Calculated properties

* amorphous Ti₀.₇Sr₀.₃O₁.₇–4H-SiC interface: dielectric-dependent PBE0 (remark: a learned potential made the glass) computed E_g,ins 5.09 eV
* amorphous Nb₀.₈Al₀.₂O₂.₃–GaN interface: dielectric-dependent PBE0 (remark: a learned potential made the glass) computed E_g,ins 5.492 eV
* amorphous La₀.₆Zr₀.₄O₁.₇–Si interface: dielectric-dependent PBE0 (remark: a learned potential made the glass; this method failed its lab check) computed E_g,ins 5.550 eV
* amorphous Mg₀.₅Si₀.₅O₁.₂₉N₀.₁₄–GaN interface: dielectric-dependent PBE0 (remark: a learned potential made the glass) computed E_g,ins 6.702 eV